| formula | space group | functional | temperature coefficient of resistance (TCR) at 300 K [% per K] | volume resistivity at 77 K [μΩ-cm] | ρ_wire (8 nm, 300 K, best of three axes) [μΩ-cm] | current-weighted carrier mean free path ℓ (300 K) [nm] | Drude relaxation time at 300 K [fs] | carrier thermal conductivity at 300 K according to the Wiedemann–Franz law [W m-1 K-1] |
|---|---|---|---|---|---|---|---|---|
| Sr2Rh4ZnAs3 | P-4m2, #115 | DFT-r2SCAN | 0.35 | 10 | 74 | 3.9 | 7.1 | 14 |
| ThNiSi | I4_1md, #109 | PBEsol+SOC | 0.36 | 17 | 100 | 2.0 | 6.3 | 7.8 |
| ZrZnGaAl | Pmmm, #47 | DFT-r2SCAN | 0.38 | 0.87 | 27 | 22 | 21 | 100 |
| LiTbCu2P2 | P-3m1, #164 | DFT-r2SCAN | 0.37 | 5.8 | 140 | 24 | 34 | 20 |
| ullmannite-type NiSbSe | - | DFT-r2SCAN | 0.36 | 4.9 | 71 | 9.8 | 18 | 23 |
| Ta6RhIr | Pm-3, #200 | DFT-r2SCAN | 0.36 | 3.3 | 41 | 9.7 | 17 | 37 |
| AsTe | Fm-3m, #225 | PBEsol+SOC | 0.35 | 2.2 | 15 | 5.8 | 3.6 | 67 |
| SrPdSn3 | I4mm | PBEsol+SOC | 0.34 | 5.0 | 41 | 9.1 | 11 | 31 |
| Ca2Au6Ge3 | P-62m, #189 | PBEsol+SOC | 0.34 | 12 | 37 | 5.1 | 7.3 | 13 |
| Ca2InN | Cmcm, #63 | DFT-r2SCAN | 0.34 | 23 | 81 | 3.8 | 5.9 | 7.1 |
| LaTe2 | Pma2, #28 | PBEsol+SOC | 0.34 | 10 | 59 | 10 | 5.5 | 17 |
| RhPd4Zn5 | P4/mmm, #123 | DFT-r2SCAN | 0.35 | 1.2 | 21 | 26 | 23 | 110 |
| Ti3Mn2Ag | P4/mmm, #123 | DFT-r2SCAN | 0.38 | 3.9 | 45 | 6.0 | 14 | 25 |
| B2 IrAl | Pm-3m | DFT-r2SCAN | 0.39 | 0.47 | 42 | 120 | 79 | 230 |